## orthorhombic FeSc₂TaS₆ [Cmc2₁]
r2SCAN+rVV10 results
calculated smallest direct gap: 0.28 eV

## rhombohedral CoReF₆ [R3̄]
r2SCAN+U results
calculated smallest direct gap: 2.83 eV
calculated SOC-corrected band gap: 2.20 eV